Simulation summary

When Ho2PoS2 in Immm is calculated with r2SCAN+rVV10, the ΔEf is -2.0 eV per atom. When triclinic Al₂InB₃Sb₅As in P1 is calculated with WC (remark: doubtful: it includes the strain energy of another functional's geometry), the ΔEf is 0.3 eV per atom. We ran DFT-PBE on trigonal VZr₂CN₂ in P3m1 and found that its ΔEf is -1.2 eV per atom. When hexagonal Be₂Al in P6₃/mmc is calculated with DFT-r2SCAN, the ΔEf is 0.1 eV per atom. We ran PBE+U on triclinic Nb₂V₂O₇F₅ in P1 and found that its ΔEf is -3.0 eV per atom. When triclinic Na₂Be(CO₃)₂ in P1̄ is calculated with r2SCAN+rVV10, the ΔEf is -1.9 eV per atom. We ran r2SCAN+rVV10 on Na2InGaTe4 in I-4 and found that its ΔEf is -0.7 eV per atom. We ran r2SCAN+rVV10 on half-Heusler YNiSb and found that its ΔEf is -1.0 eV per atom. When cubic Laves phase CaNi₂ is calculated with DFT-r2SCAN, the ΔEf is -0.1 eV per atom. We ran r2SCANh on rhombohedral LiSc₂NbO₆ in R3 and found that its ΔEf is -3.3 eV per atom. We ran DFT-r2SCAN on trigonal BaInSnH in P3m1 and found that its ΔEf is -0.6 eV per atom. We ran DFT-r2SCAN on cubic TiFeCoSi in F4̄3m and found that its ΔEf is -0.6 eV per atom. We ran r2SCAN+rVV10 on Cs2LiSbBr6 in Fm-3m and found that its ΔEf is -1.5 eV per atom. When Li5BiI2 in P3m1 is calculated with r2SCAN+rVV10, the ΔEf is -0.9 eV per atom. We ran DFT-PBE on Cs3Ag2AuBi2 in C2/m and found that its ΔEf is -0.3 eV per atom. We ran SCAN on A15 niobium-germanium (remark: doubtful: it includes the strain energy of another functional's geometry) and found that its ΔEf is -0.4 eV per atom. We ran r2SCAN+rVV10 on tetragonal Cs₂BiF₅ in P4/mmm and found that its ΔEf is -2.8 eV per atom. When tetragonal VSiP in P4/nmm is calculated with DFT-r2SCAN, the ΔEf is -0.5 eV per atom. We ran DFT-r2SCAN on titanium dioxide(B) and found that its ΔEf is -3.4 eV per atom. In the lab, TiO2 (phase not stated) shows a formation enthalpy of -944.7 kJ/mol, or -3.264 eV/atom (298 K). When Co4Be3P in I4/mmm is calculated with DFT-r2SCAN, the ΔEf is -0.4 eV per atom. When CuCl in I41/amd is calculated with DFT-r2SCAN, the ΔEf is -0.5 eV per atom. Measurements on CuCl (F-43m) find a formation enthalpy of -32.6 kcal/mol (298 K). We ran r2SCAN+rVV10 on orthorhombic RbCeHgSe₃ in Cmcm and found that its ΔEf is -1.4 eV per atom. We ran r2SCAN+rVV10 on rhombohedral Pb₉As₄S₁₅ in R3m and found that its ΔEf is -0.5 eV per atom. When cubic MnAs₂ in Pa3̄ is calculated with DFT-r2SCAN, the ΔEf is -0.3 eV per atom.